With DFT (r2SCAN), we obtain for Ni$_5$ZnSe in P4/mmm, tetragonal an electric field gradient (EFG) V$_{zz}$ at zinc nuclei of -0.99 ×10²¹ V/m², a η of the EFG at Zn of 0.00, a modulus of the zinc nuclear quadrupole coupling e²Qq/h of 2.92 MHz, a highest ν$_{NQR}$(Zn) of 0.877 MHz, an electric field gradient (EFG) V$_{zz}$ at selenium nuclei of 2.90 ×10²¹ V/m² and a η of the EFG at Se of 0.00. Calculations on RuCuAl2 in P4/mmm with DFT (r2SCAN) yield an electric field gradient (EFG) V$_{zz}$ at ruthenium nuclei of -4.53 ×10²¹ V/m², a η of the EFG at Ru of 0.00, a modulus of the ruthenium nuclear quadrupole coupling e²Qq/h of 50.4 MHz, a highest ν$_{NQR}$(Ru) of 15.1 MHz, an electric field gradient (EFG) V$_{zz}$ at copper nuclei of 3.62 ×10²¹ V/m² and a η of the EFG at Cu of 0.00. With DFT (r2SCAN), we obtain for Ba$_2$Mg(OH)$_6$ in P2$_1$/c, monoclinic an electric field gradient (EFG) V$_{zz}$ at barium nuclei of -5.98 ×10²¹ V/m², a η of the EFG at Ba of 0.49, a modulus of the barium nuclear quadrupole coupling e²Qq/h of 34.1 MHz, a highest ν$_{NQR}$(Ba) of 17.7 MHz, an electric field gradient (EFG) V$_{zz}$ at magnesium nuclei of -0.97 ×10²¹ V/m² and a η of the EFG at Mg of 0.62. With r2SCAN+rVV10, we obtain for BaAu$_2$SnSe$_3$S in P1, triclinic an electric field gradient (EFG) V$_{zz}$ at sulfur nuclei of -11.7 ×10²¹ V/m², a η of the EFG at S of 0.78, a modulus of the sulfur nuclear quadrupole coupling e²Qq/h of 19.7 MHz and a highest ν$_{NQR}$(S) of 10.8 MHz. Calculations on Ag6SbBr12 in R-3 with r2SCAN+rVV10 yield an electric field gradient (EFG) V$_{zz}$ at silver nuclei of 4.38 ×10²¹ V/m², a η of the EFG at Ag of 0.38, an electric field gradient (EFG) V$_{zz}$ at antimony nuclei of 1.49 ×10²¹ V/m², a η of the EFG at Sb of 0.00, a modulus of the antimony nuclear quadrupole coupling e²Qq/h of 19.6 MHz and a highest ν$_{NQR}$(Sb) of 5.88 MHz. Calculations on Sn$_2$TeSe$_3$ in Pmn2$_1$, orthorhombic with r2SCAN+rVV10 yield an electric field gradient (EFG) V$_{zz}$ at tellurium nuclei of 4.62 ×10²¹ V/m² and a η of the EFG at Te of 0.35. Calculations on Ca3InN in Pm-3m with DFT (r2SCAN) yield an electric field gradient (EFG) V$_{zz}$ at calcium nuclei of -8.15 ×10²¹ V/m², a η of the EFG at Ca of 0.00, a modulus of the calcium nuclear quadrupole coupling e²Qq/h of 8.04 MHz, a highest ν$_{NQR}$(Ca) of 1.72 MHz, an electric field gradient (EFG) V$_{zz}$ at indium nuclei of 0.00 ×10²¹ V/m² and an electric field gradient (EFG) V$_{zz}$ at nitrogen nuclei of 0.00 ×10²¹ V/m². With DFT (r2SCAN), we obtain for ScTi$_5$Ir$_6$ in Immm, orthorhombic an electric field gradient (EFG) V$_{zz}$ at scandium nuclei of -1.86 ×10²¹ V/m², a η of the EFG at Sc of 0.27, a modulus of the scandium nuclear quadrupole coupling e²Qq/h of 9.90 MHz and a highest ν$_{NQR}$(Sc) of 2.11 MHz. With DFT (r2SCAN), we obtain for SrLaNi2Sn4 in Amm2, #38 an electric field gradient (EFG) V$_{zz}$ at strontium nuclei of 2.15 ×10²¹ V/m², a η of the EFG at Sr of 0.59, a modulus of the strontium nuclear quadrupole coupling e²Qq/h of 15.9 MHz, a highest ν$_{NQR}$(Sr) of 2.57 MHz, an electric field gradient (EFG) V$_{zz}$ at lanthanum nuclei of 4.70 ×10²¹ V/m² and a η of the EFG at La of 0.71. Calculations on NaYTe$_2$ in R$\bar{3}$m, rhombohedral with r2SCAN+rVV10 yield an electric field gradient (EFG) V$_{zz}$ at sodium nuclei of -0.043 ×10²¹ V/m², a η of the EFG at Na of 0.00, a modulus of the sodium nuclear quadrupole coupling e²Qq/h of 0.108 MHz, a highest ν$_{NQR}$(Na) of 0.054 MHz, an electric field gradient (EFG) V$_{zz}$ at yttrium nuclei of -0.21 ×10²¹ V/m² and a η of the EFG at Y of 0.00. With DFT (r2SCAN), we obtain for BaMgAlGe$_2$ in I$\bar{4}$m2, tetragonal an electric field gradient (EFG) V$_{zz}$ at barium nuclei of 4.73 ×10²¹ V/m², a η of the EFG at Ba of 0.00, a modulus of the barium nuclear quadrupole coupling e²Qq/h of 27.0 MHz, a highest ν$_{NQR}$(Ba) of 13.5 MHz, an electric field gradient (EFG) V$_{zz}$ at magnesium nuclei of -0.07 ×10²¹ V/m² and a η of the EFG at Mg of 0.00. Calculations on YCuZrS$_4$ in Imma, orthorhombic with DFT (r2SCAN) yield an electric field gradient (EFG) V$_{zz}$ at yttrium nuclei of 1.98 ×10²¹ V/m², a η of the EFG at Y of 0.43, an electric field gradient (EFG) V$_{zz}$ at copper nuclei of 0.72 ×10²¹ V/m², a η of the EFG at Cu of 0.76, a modulus of the copper nuclear quadrupole coupling e²Qq/h of 3.84 MHz and a highest ν$_{NQR}$(Cu) of 2.10 MHz. Calculations on La$_2$Pt$_3$ in Immm, orthorhombic with DFT (r2SCAN) yield an electric field gradient (EFG) V$_{zz}$ at lanthanum nuclei of -8.57 ×10²¹ V/m², a η of the EFG at La of 0.89, a modulus of the lanthanum nuclear quadrupole coupling e²Qq/h of 42.7 MHz and a highest ν$_{NQR}$(La) of 8.37 MHz. With r2SCAN+rVV10, we obtain for LiRhI4 in C2/m an electric field gradient (EFG) V$_{zz}$ at lithium nuclei of 0.057 ×10²¹ V/m², a η of the EFG at Li of 0.41, a modulus of the lithium nuclear quadrupole coupling e²Qq/h of 0.055 MHz, a highest ν$_{NQR}$(Li) of 0.028 MHz, an electric field gradient (EFG) V$_{zz}$ at rhodium nuclei of -5.83 ×10²¹ V/m² and a η of the EFG at Rh of 0.12. With DFT (r2SCAN), we obtain for BiCmS$_3$ in Pnma, orthorhombic an electric field gradient (EFG) V$_{zz}$ at bismuth nuclei of -20.6 ×10²¹ V/m², a η of the EFG at Bi of 0.19, a modulus of the bismuth nuclear quadrupole coupling e²Qq/h of 211 MHz and a highest ν$_{NQR}$(Bi) of 35.0 MHz. With DFT (r2SCAN), we obtain for K$_3$Tl(IO$_3$)$_6$ in P$\bar{1}$, triclinic an electric field gradient (EFG) V$_{zz}$ at thallium nuclei of -10.6 ×10²¹ V/m² and a η of the EFG at Tl of 0.77. With DFT (r2SCAN), we obtain for V$_5$Si in Cmmm, orthorhombic an electric field gradient (EFG) V$_{zz}$ at silicon nuclei of 2.08 ×10²¹ V/m² and a η of the EFG at Si of 0.33. Calculations on Tb$_3$Co$_{11}$B$_4$ in P6/mmm, hexagonal with DFT (r2SCAN) yield an electric field gradient (EFG) V$_{zz}$ at boron nuclei of -0.25 ×10²¹ V/m², a η of the EFG at B of 0.00, a modulus of the boron nuclear quadrupole coupling e²Qq/h of 0.244 MHz and a highest ν$_{NQR}$(B) of 0.122 MHz. Calculations on Li$_2$MnCl$_6$ in P2$_1$/c, monoclinic with r2SCAN+U yield an electric field gradient (EFG) V$_{zz}$ at lithium nuclei of 0.081 ×10²¹ V/m², a η of the EFG at Li of 0.79, a modulus of the lithium nuclear quadrupole coupling e²Qq/h of 0.078 MHz, a highest ν$_{NQR}$(Li) of 0.043 MHz, an electric field gradient (EFG) V$_{zz}$ at manganese nuclei of -2.01 ×10²¹ V/m² and a η of the EFG at Mn of 0.54. Calculations on RbKAgH$_3$ in P2$_1$/m, monoclinic with DFT (r2SCAN) yield an electric field gradient (EFG) V$_{zz}$ at rubidium nuclei of -1.25 ×10²¹ V/m², a η of the EFG at Rb of 0.70, a modulus of the rubidium nuclear quadrupole coupling e²Qq/h of 4.05 MHz, a highest ν$_{NQR}$(Rb) of 2.18 MHz, an electric field gradient (EFG) V$_{zz}$ at potassium nuclei of 0.81 ×10²¹ V/m² and a η of the EFG at K of 0.35. Calculations on Mn$_3$Ru in Cmcm, orthorhombic with DFT (r2SCAN) yield an electric field gradient (EFG) V$_{zz}$ at ruthenium nuclei of -0.30 ×10²¹ V/m², a η of the EFG at Ru of 0.41, a modulus of the ruthenium nuclear quadrupole coupling e²Qq/h of 3.35 MHz and a highest ν$_{NQR}$(Ru) of 0.974 MHz. With DFT (r2SCAN), we obtain for CaFe2O4-type CaGa$_2$O$_4$ an electric field gradient (EFG) V$_{zz}$ at calcium nuclei of -1.62 ×10²¹ V/m², a η of the EFG at Ca of 0.33, a modulus of the calcium nuclear quadrupole coupling e²Qq/h of 1.60 MHz and a highest ν$_{NQR}$(Ca) of 0.340 MHz. With DFT (r2SCAN), we obtain for CaTeO$_4$ in Pbcn, orthorhombic an electric field gradient (EFG) V$_{zz}$ at calcium nuclei of 2.39 ×10²¹ V/m², a η of the EFG at Ca of 0.85, a modulus of the calcium nuclear quadrupole coupling e²Qq/h of 2.35 MHz, a highest ν$_{NQR}$(Ca) of 0.465 MHz, an electric field gradient (EFG) V$_{zz}$ at tellurium nuclei of 9.44 ×10²¹ V/m² and a η of the EFG at Te of 0.72. With DFT (r2SCAN), we obtain for LaRhPb in P$\bar{6}$2m, hexagonal an electric field gradient (EFG) V$_{zz}$ at lanthanum nuclei of 5.32 ×10²¹ V/m², a η of the EFG at La of 0.91, a modulus of the lanthanum nuclear quadrupole coupling e²Qq/h of 26.5 MHz, a highest ν$_{NQR}$(La) of 5.17 MHz, an electric field gradient (EFG) V$_{zz}$ at lead nuclei of 18.2 ×10²¹ V/m² and a η of the EFG at Pb of 0.81. Calculations on K$_2$CaCu$_6$O$_2$(AsO$_4$)$_4$ in C2, monoclinic with r2SCAN+U yield an electric field gradient (EFG) V$_{zz}$ at potassium nuclei of 2.73 ×10²¹ V/m², a η of the EFG at K of 0.41, a modulus of the potassium nuclear quadrupole coupling e²Qq/h of 3.98 MHz, a highest ν$_{NQR}$(K) of 2.05 MHz, an electric field gradient (EFG) V$_{zz}$ at calcium nuclei of 3.49 ×10²¹ V/m² and a η of the EFG at Ca of 0.16. Calculations on Y$_8$IrGe$_3$Te$_4$ in R$\bar{3}$m, rhombohedral with r2SCAN+rVV10 yield an electric field gradient (EFG) V$_{zz}$ at germanium nuclei of -1.48 ×10²¹ V/m², a η of the EFG at Ge of 0.95, a modulus of the germanium nuclear quadrupole coupling e²Qq/h of 6.99 MHz and a highest ν$_{NQR}$(Ge) of 1.08 MHz. With DFT (r2SCAN), we obtain for La$_4$Ag$_2$N in P2$_1$/m, monoclinic an electric field gradient (EFG) V$_{zz}$ at nitrogen nuclei of 0.92 ×10²¹ V/m², a η of the EFG at N of 0.92, a modulus of the nitrogen nuclear quadrupole coupling e²Qq/h of 0.454 MHz and a highest ν$_{NQR}$(N) of 0.445 MHz. With DFT (r2SCAN), we obtain for Li4SnSe4 in Pnma an electric field gradient (EFG) V$_{zz}$ at tin nuclei of 4.31 ×10²¹ V/m² and a η of the EFG at Sn of 0.07. With DFT (r2SCAN), we obtain for Ca$_{10}$(AsO$_4$)$_6$(CO$_3$) in P1, triclinic an electric field gradient (EFG) V$_{zz}$ at carbon nuclei of 3.27 ×10²¹ V/m² and a η of the EFG at C of 0.11. Calculations on tetragonal Sr$_2$MgMoO$_6$ with DFT (r2SCAN) yield an electric field gradient (EFG) V$_{zz}$ at strontium nuclei of -3.40 ×10²¹ V/m², a η of the EFG at Sr of 0.00, a modulus of the strontium nuclear quadrupole coupling e²Qq/h of 25.1 MHz, a highest ν$_{NQR}$(Sr) of 4.18 MHz, an electric field gradient (EFG) V$_{zz}$ at magnesium nuclei of 0.094 ×10²¹ V/m² and a η of the EFG at Mg of 0.00. With DFT (r2SCAN), we obtain for SrCaF$_5$ in P4/mmm, tetragonal an electric field gradient (EFG) V$_{zz}$ at strontium nuclei of -1.60 ×10²¹ V/m², a η of the EFG at Sr of 0.00, a modulus of the strontium nuclear quadrupole coupling e²Qq/h of 11.8 MHz, a highest ν$_{NQR}$(Sr) of 1.97 MHz, an electric field gradient (EFG) V$_{zz}$ at calcium nuclei of 0.48 ×10²¹ V/m² and a η of the EFG at Ca of 0.00. With DFT (r2SCAN), we obtain for RbPtF6 in P-1 an electric field gradient (EFG) V$_{zz}$ at rubidium nuclei of -2.28 ×10²¹ V/m², a η of the EFG at Rb of 0.75, a modulus of the rubidium nuclear quadrupole coupling e²Qq/h of 7.37 MHz and a highest ν$_{NQR}$(Rb) of 4.01 MHz.